hybrid DFT (HSE06) run on double perovskite Ba2InSbO6, point defect N_O finished: (0/+) level relative to the valence band maximum = 1.22 eV, (0/+) level's depth below the conduction band minimum = 1.40 eV, (−/0) level relative to the valence band maximum = 2.27 eV, (−/0) level's depth below the conduction band minimum = 0.35 eV
hybrid DFT (HSE06) run on Cs2RbGe2Br7 (C2/m), point defect V_Rb finished: (−/0) level relative to the valence band maximum = 0.00 eV, (−/0) level's depth below the conduction band minimum = 1.77 eV
DFT (r2SCAN) run on AlAs, V_Al–V_As finished: (+/2+) level relative to the valence band maximum = 0.07 eV, (0/+) level relative to the valence band maximum = 0.40 eV, (2−/0) level relative to the valence band maximum = 0.94 eV
DFT (r2SCAN) run on amorphous Si0.4286N0.5714, point defect Pt_i, avg. over sites (remark: the same calculation in HSE06 failed its lab check in oxides; a learned potential made the glass) finished: (+/2+) level relative to the valence band maximum = 0.16 eV, (0/+) level relative to the valence band maximum = 0.28 eV, (−/0) level relative to the valence band maximum = 2.72 eV, (0/2+) level relative to the valence band maximum = 0.22 eV
hybrid DFT (HSE06) run on CaBi2Ta2O9 (Cmc21), point defect Ti_Ta finished: (−/+) level relative to the valence band maximum = 0.89 eV, (−/+) level's depth below the conduction band minimum = 3.36 eV, (2−/−) level relative to the valence band maximum = 3.94 eV, (2−/−) level's depth below the conduction band minimum = 0.32 eV
hybrid DFT (HSE06) run on olivine-type Mg2GeSe4, point defect V_Ge (remark: further charges may be stable) finished: (4−/3−) level relative to the valence band maximum = 2.14 eV
hybrid DFT (HSE06) run on monoclinic HfO2, C_O–F_i (remark: C_O–F_i(+1) can rearrange into a lower defect; C_O–F_i can rearrange into a lower defect) finished: (0/+) level relative to the valence band maximum = 3.20 eV, (0/+) level's depth below the conduction band minimum = 2.49 eV
DD-RSH-CAM run on Ruddlesden-Popper Ba2ZrO4, point defect Zr_Ba (remark: further charges may be stable) finished: (+/2+) level relative to the valence band maximum = 4.98 eV, (+/2+) level's depth below the conduction band minimum = 0.96 eV, (0/+) level relative to the valence band maximum = 5.32 eV, (0/+) level's depth below the conduction band minimum = 0.61 eV
hybrid DFT (HSE06) run on monoclinic Ga2O3, S_O–Sn_Ga finished: (+/3+) level relative to the valence band maximum = 1.15 eV, (+/3+) level's depth below the conduction band minimum = 3.03 eV
hybrid DFT (HSE06) run on chalcopyrite CuGaS2, point defect V_Ga (remark: further charges may be stable) finished: (−/0) level relative to the valence band maximum = 0.40 eV, (−/0) level's depth below the conduction band minimum = 1.75 eV, (2−/−) level relative to the valence band maximum = 0.87 eV, (2−/−) level's depth below the conduction band minimum = 1.28 eV, (3−/2−) level relative to the valence band maximum = 1.28 eV, (3−/2−) level's depth below the conduction band minimum = 0.86 eV
r2SCAN with HSE06 band edges run on InAlN2 (I-42d), interstitial H finished: (0/+) level relative to the valence band maximum = 2.51 eV, (0/+) level's depth below the conduction band minimum = 0.03 eV
hybrid DFT (HSE06) run on Cu2ZnSiTeS3 (Cm), point defect N_Te finished: (−/0) level relative to the valence band maximum = 0.11 eV, (−/0) level's depth below the conduction band minimum = 1.74 eV
hybrid DFT (HSE06) run on ordered BeTe0.75Se0.25 (P-4m2), point defect Be_i (remark: further charges may be stable) finished: (+/2+) level relative to the valence band maximum = 1.37 eV, (+/2+) level's depth below the conduction band minimum = 1.26 eV, (0/+) level relative to the valence band maximum = 1.82 eV, (0/+) level's depth below the conduction band minimum = 0.80 eV
r2SCAN with HSE06 band edges run on BaGeTeO6 (P-6c2), point defect V_O (remark: further charges may be stable) finished: (+/2+) level relative to the valence band maximum = 2.16 eV, (+/2+) level's depth below the conduction band minimum = 2.79 eV, (0/+) level relative to the valence band maximum = 2.33 eV, (0/+) level's depth below the conduction band minimum = 2.62 eV
PBE0 run on InGaZnO4 (P2/m), N_O–V_In, ordered alloy finished: (0/+) level relative to the valence band maximum = 2.69 eV, (3−/0) level relative to the valence band maximum = 2.91 eV
DD-RSH-CAM run on ordered Cd0.5Zn0.5S (Pna21), point defect S_Zn finished: (+/2+) level relative to the valence band maximum = 0.56 eV, (+/2+) level's depth below the conduction band minimum = 2.77 eV, (0/+) level relative to the valence band maximum = 1.09 eV, (0/+) level's depth below the conduction band minimum = 2.24 eV, (−/0) level relative to the valence band maximum = 2.38 eV, (−/0) level's depth below the conduction band minimum = 0.95 eV
r2SCAN with HSE06 band edges run on kesterite Ag2ZnSnS4, point defect N_S finished: (−/0) level relative to the valence band maximum = 0.71 eV, (−/0) level's depth below the conduction band minimum = 0.92 eV
r2SCAN+rVV10 with HSE06 band edges run on Sr2TbAlSe5 (Cmc21), point defect Tb_Sr, at (0, 0.12, 0.36), Wyckoff 4a (remark: further charges may be stable; 4f levels left out) finished: (0/+) level relative to the valence band maximum = 2.42 eV, (0/+) level's depth below the conduction band minimum = 0.04 eV
r2SCAN with HSE06 band edges run on Ba2MgGa2P4 (C2/m), point defect La_Ba finished: (0/+) level relative to the valence band maximum = 0.90 eV, (0/+) level's depth below the conduction band minimum = 0.01 eV
r2SCAN+rVV10 with HSE06 band edges run on ordered CdTe0.25Se0.75 (R3m), point defect F_Se, at (0, 0, 0.06), Wyckoff 3a (remark: further charges may be stable) finished: (−/+) level relative to the valence band maximum = 0.88 eV, (−/+) level's depth below the conduction band minimum = 0.04 eV
hybrid DFT (HSE06) run on MgHfN2 (I41/amd), point defect Al_Hf finished: (−/0) level relative to the valence band maximum = 0.00 eV, (−/0) level's depth below the conduction band minimum = 1.78 eV
r2SCAN+rVV10 with HSE06 band edges run on CdI2-type SnSe2, point defect Ga_Sn finished: (−/0) level relative to the valence band maximum = 0.52 eV, (−/0) level's depth below the conduction band minimum = 0.78 eV
r2SCAN+rVV10 with HSE06 band edges run on SrLaAsSe (R3m), point defect Mg_La finished: (−/0) level relative to the valence band maximum = 0.03 eV, (−/0) level's depth below the conduction band minimum = 1.33 eV
r2SCAN with HSE06 band edges run on half-Heusler ZrRhSb, point defect C_Sb (remark: further charges may be stable) finished: (−/0) level relative to the valence band maximum = 0.28 eV, (−/0) level's depth below the conduction band minimum = 1.26 eV